First-principles data

| crystal | space group | system | theory | result |
|---|---|---|---|---|
| Ac2 O6 Sc1 V1 | P21/c | - | r²SCAN+U | electron mass (along b) 1.0 m_e; electron mass (along a) 1.2 m_e |
| Cs1 I2 Rb2 | P4/nmm | - | rev-vdW-DF2 | density 3.01 g/cm³; states at Fermi level 0.233 per eV per atom |
| Mg1 N1 O1 Y1 | Pmc21 | - | MACE-MPA-0 (machine-learned potential) | formation energy -2.1 eV per atom |
| P42/nmc ZrO2(100) on P42/mnm GeO2(100) | - | - | r²SCAN+rVV10 with HSE06 band edges | valence offset (film less substrate) 2.58 eV; conduction offset (film less substrate) 4.52 eV |
| Ir1 Pt8 | I4/mmm | (110) slab, film 17.6 angstroms in thickness | vdW-DF2 | work function 5.6 eV |
| Hf2S (dihafnium sulfide) | P63/mmc | uniaxially strained by -2.4% along [1-100], zero transverse strain | PBEsol | energy relative to the unstrained cell 8.265 meV/atom; uniaxial stress, positive in tension -5.395 GPa |
| Ac2 Li1 O6 Pd1 | P21/c | - | r²SCAN | mean Bader charge (Li) 0.90 e; mean Bader charge (Pd) 1.55 e; mean Bader charge (Ac) 2.30 e; mean Bader charge (O) -1.17 e |
| Ba1 Cu4 Te2 | Cmmm | - | PBEsol | net magnetic moment 0.0 μB per atom |
| Br1 Cr1 I2 | C2/m | - | HSE06 | calculated least direct gap 1.96 eV; calculated band gap with spin-orbit coupling 1.72 eV |
| Ca3 In6 Pd5 | Pmmn | - | r²SCAN | states at the Fermi level per eV per atom of its element (Ca 3d) 0.40; states at the Fermi level per eV per atom of its element (Pd 4d) 0.23; states at the Fermi level per eV per atom of its element (In 5s) 0.064; states at the Fermi level per eV per atom of its element (In 5p) 0.59 |
| La3 O12 Sb5 | I-43m | - | r²SCAN | mean electron effective mass 4.60 electron masses |
| SnH4 (tin tetrahydride) | C2/c | pressure: 3 GPa | r²SCAN+D3(BJ)-ATM | calculated band gap 4.1 eV |